Computed values

With AM05, we obtain for Ag2TlBiCl6 in R3 a unit cell volume (hexagonal axes, Z = 3) of 841.7 Å³.